First-principles data

Formula  Space group  Theory  Unit cell volume (12 atoms) [Å³]
In$_{2}$Al$_{4}$As$_{5}$Bi  P3m1, trigonal  HSE06  312.3